Simulation summary

crystal  symmetry  theory  isochoric molar heat capacity at 50 K [J/(mol K)]  isochoric molar heat capacity at 100 K [J/(mol K)]  isochoric molar heat capacity at 200 K [J/(mol K)]  isochoric molar heat capacity at 298 K [J/(mol K)]  isochoric molar heat capacity at 600 K [J/(mol K)]  isochoric molar heat capacity at 1000 K [J/(mol K)]
BeCdSi2P4  I-4  DFT-r2SCAN  26.4  66.4  130.4  161.6  188.8  195.2
Ca2MnTaO6  P21/m  r²SCAN+U  24  80  158  196  233  243
Sr₆ScCrB₆O₁₈  R3̄, rhombohedral  r²SCAN+U  83  237  429  534  688  752
Cu₁₆Mg₆Si₇  Fm3̄m, cubic  DFT-r2SCAN  151  400  603  664  708  716
VMn₂F₆  P4₂/mnm, tetragonal  r²SCAN+U  36.0  96.3  167.4  194.4  216.0  221.4
ThRb₂F₆  P6̄2m, hexagonal  DFT-r2SCAN  59.4  122.4  183.6  203.4  218.7  222.3
LiAlP2S6  C2/c  r²SCAN+rVV10  36  100  175  208  237  245
Cr₄GeTe₈  F4̄3m, cubic  r²SCAN+rVV10  130  233  295  311  321  322
Rb3TaO4  Pnma  DFT-r2SCAN  76.8  120.0  153.6  169.6  189.6  195.2
MgSrO₂  Pnma, orthorhombic  DFT-r2SCAN  11.2  34.0  66.0  80.8  94.0  97.6
Zr₃O₃N₂  Cm, monoclinic  DFT-r2SCAN  16.8  56.0  116.8  149.6  184.0  193.6
BaFeS₂O₈  P1̄, triclinic  r²SCAN+U  49  104  162  199  258  282